{"compound": "ordered ReAl0.5Ga0.5Si", "space_group": "P4mm", "method": "HSE", "cell volume (6 atoms) [Å³]": 80.45}
{"compound": "RaSrCaFeSe6", "space_group": "F-43m", "method": "r2SCAN+rVV10", "cell volume (40 atoms) [Å³]": 1093, "volume per atom [Å³]": 27.32}
{"compound": "ordered Mg0.5Cd0.5Se", "space_group": "I-42d", "method": "HSE", "cell volume [Å³]": 442.0, "number of atoms in the cell": 16}
{"compound": "K2CdSn", "space_group": "Cmcm", "method": "r²SCAN", "cell volume [Å³]": 606.4, "number of atoms in the cell": 16}
{"compound": "beta-SnS", "space_group": "Cmcm", "method": "GGA-PBEsol", "cell volume [Å³]": 183.6, "number of formula units Z": 4, "volume per atom [Å³]": 22.95}
{"compound": "Ru7Ag3", "space_group": "P-6m2", "method": "LDA", "cell volume [Å³]": 139.1, "number of formula units Z": 1}
{"compound": "Sr2Au3Ga", "space_group": "Pmm2", "method": "GGA-PBEsol", "cell volume [Å³]": 146.2, "number of atoms in the cell": 6}
{"compound": "Ge3Sb2Se3Te3", "space_group": "C2/m", "method": "GGA-PBEsol", "cell volume (Z = 2) [Å³]": 577.7}
{"compound": "NaGe26Te27", "space_group": "Fm-3m", "method": "HSEsol", "cell volume (Z = 4) [Å³]": 5579}
{"compound": "Ga4Al", "space_group": "I4/m", "method": "GGA-PBEsol", "cell volume [Å³]": 173.2, "number of formula units Z": 2}
{"compound": "CsInZnF6", "space_group": "P312", "method": "GGA-PBEsol", "cell volume [Å³]": 170.7, "number of formula units Z": 1}
{"compound": "ZrTi2C", "space_group": "Cm", "method": "r²SCAN", "cell volume [Å³]": 2239, "number of formula units Z": 36, "volume per atom [Å³]": 15.55}
{"compound": "Li3FeSb2", "space_group": "I-42d", "method": "r²SCAN", "cell volume (24 atoms) [Å³]": 517.2}
{"compound": "Lu2AlAs3", "space_group": "P-6m2", "method": "GGA-PBEsol", "cell volume [Å³]": 128.3, "number of formula units Z": 1, "volume per atom [Å³]": 21.38}
{"compound": "AlSCl", "space_group": "P3m1", "method": "HSE06+D3", "cell volume (Z = 1) [Å³]": 71.83}
{"compound": "Y2PdPt4Si3", "space_group": "P-4m2", "method": "r²SCAN", "cell volume [Å³]": 176.0, "number of formula units Z": 1, "volume per atom [Å³]": 17.60}
{"compound": "Y3Te2Se", "space_group": "P-3m1", "method": "GGA-PBEsol", "cell volume (Z = 1) [Å³]": 158.3}
{"compound": "BaPbTa2O6", "space_group": "P4/mmm", "method": "MACE-MPA-0 (machine-learned potential)", "cell volume [Å³]": 139.7, "number of atoms in the cell": 10, "volume per atom [Å³]": 13.97}
{"compound": "Cs6SeCl4", "space_group": "R-3c", "method": "r2SCAN+rVV10", "cell volume (hexagonal axes, Z = 6) [Å³]": 2763}
{"compound": "CaMgCu4", "space_group": "F-43m", "method": "r²SCAN", "cell volume [Å³]": 371.0, "number of atoms in the cell": 24}
{"compound": "Cs2KCd2Cl7", "space_group": "I4/mmm", "method": "r2SCAN+rVV10", "cell volume [Å³]": 727.9, "number of atoms in the cell": 24}
{"compound": "Nb2C", "space_group": "Pnma", "method": "vdW-DF-cx", "cell volume [Å³]": 166.4, "number of atoms in the cell": 12, "volume per atom [Å³]": 13.87}
{"compound": "InAsTe2", "space_group": "R-3m", "method": "r2SCAN+rVV10", "cell volume (hexagonal axes) [Å³]": 337.4, "number of atoms in the cell": 12}
{"compound": "TlErGeBr6", "space_group": "P312", "method": "r2SCAN+rVV10", "cell volume (9 atoms) [Å³]": 309.1}
{"compound": "YAu3O6", "space_group": "C2/m", "method": "r²SCAN", "cell volume (Z = 2) [Å³]": 282.0}
{"compound": "La5AgPb3", "space_group": "P63/mcm", "method": "r²SCAN", "cell volume (18 atoms) [Å³]": 587.5}
{"compound": "CrGa2", "space_group": "P6/mmm", "method": "MACE-MPA-0 (machine-learned potential)", "cell volume (3 atoms) [Å³]": 44.52}
{"compound": "Zr2Pt12CuAg", "space_group": "I4/mmm", "method": "GGA-PBEsol", "cell volume (Z = 2) [Å³]": 491.0}
{"compound": "rock-salt SnTe", "space_group": "Fm-3m", "method": "PET-OMat-S (machine-learned potential)", "cell volume (8 atoms) [Å³]": 262.7, "volume per atom [Å³]": 32.84}
{"compound": "La2GaN2", "space_group": "P21/m", "method": "r²SCAN", "cell volume [Å³]": 184.2, "number of formula units Z": 2}
{"compound": "Zr2TiRh", "space_group": "P4/mmm", "method": "r2SCAN+rVV10", "cell volume (4 atoms) [Å³]": 74.52}
{"compound": "BaAg4Si2", "space_group": "Cmmm", "method": "r²SCAN", "cell volume [Å³]": 287.1, "number of atoms in the cell": 14, "volume per atom [Å³]": 20.51}